Simulation summary

PtSi2 [Pa-3] by r²SCAN -> total spin moment 0.00 μB/formula unit
Ba3Ge2Si2 [Immm] by r²SCAN -> magnetic moment 0.00 μB per formula unit
Cu2Hf3Zn7 [R-3m] by r²SCAN -> total spin moment 2.10 μB per formula unit
S4TiTl4 [P21/c] by r2SCAN+rVV10 -> magnetic moment per formula unit 0.00 μB